Calculations on K$_3$GdI$_6$ (C2, No. 5) with r2SCAN+rVV10 yield a largest e$_{33}$ over all crystal orientations of 0.02 C m⁻², a max. clamped-film piezoelectric constant e31,f of 0.04 C m⁻², a hydrostatic piezoelectric strain constant of 0.8 pC/N and a minimum principal piezoelectric strain coefficient for a field along the polar axis of -2.5 pC/N.